DFT results

Compound & Space group & Functional & Result \\
\hline
monoclinic Ca$_2$GaIrO$_6$ & #12 & r²SCAN shifted to the HSE06 gap & long-wavelength refractive index 2.72; ε$_{inf}$ 7.42; refractive index n (λ = 589 nm) 2.04; long-wavelength refractive-index anisotropy 0.327; birefringence at 589 nm 1.092; direct-transition absorption onset at α = 1 × 10⁴ cm⁻¹ 1.44 eV \\
C10H14CrN2NaO8 & C2/c & r²SCAN+rVV10 shifted to the HSE06 gap & long-wavelength refractive index 1.63; ε$_{inf}$ 2.66; refractive index n (λ = 589 nm) 1.65; long-wavelength refractive-index anisotropy 0.090; birefringence at 589 nm 0.097; Abbe value 57 \\
C7H3BaNO4 & C2/c & r²SCAN+rVV10 shifted to the HSE06 gap & long-wavelength refractive index 1.79; ε$_{inf}$ 3.19; refractive index n (λ = 589 nm) 1.82; long-wavelength refractive-index anisotropy 0.204; birefringence at 589 nm 0.230; Abbe value 27 \\
trigonal RbNiIrCl$_6$ & #149 & r²SCAN+U+rVV10 shifted to the HSE06 gap & long-wavelength refractive index 1.83; ε$_{inf}$ 3.35; refractive index n (λ = 589 nm) 1.87; long-wavelength refractive-index anisotropy 0.053; birefringence at 589 nm 0.066; Abbe value 26 \\
monoclinic RbScCr$_2$O$_8$ & #12 & r²SCAN shifted to the HSE06 gap & long-wavelength refractive index 1.94; ε$_{inf}$ 3.75; refractive index n (λ = 589 nm) 2.02; long-wavelength refractive-index anisotropy 0.034; birefringence at 589 nm 0.033; Abbe value 16 \\
monoclinic Na$_2$Cu(CO$_3$)(SO$_4$) & #11 & r²SCAN shifted to the HSE06 gap & long-wavelength refractive index 1.56; ε$_{inf}$ 2.44; refractive index n (λ = 589 nm) 1.58; long-wavelength refractive-index anisotropy 0.178; birefringence at 589 nm 0.200; Abbe value 43 \\
monoclinic BiGeF$_7$ & #4 & r²SCAN shifted to the HSE06 gap with spin–orbit coupling & long-wavelength refractive index 1.61; ε$_{inf}$ 2.58; refractive index n (λ = 589 nm) 1.63; long-wavelength refractive-index anisotropy 0.021; birefringence at 589 nm 0.022; Abbe value 40 \\
tetragonal ThAgPO & #129 & r²SCAN shifted to the HSE06 gap & long-wavelength refractive index 3.53; ε$_{inf}$ 12.5; refractive index n (λ = 589 nm) 3.95; long-wavelength refractive-index anisotropy 0.332; birefringence at 589 nm 0.194; direct-transition absorption onset at α = 1 × 10⁴ cm⁻¹ 0.73 eV \\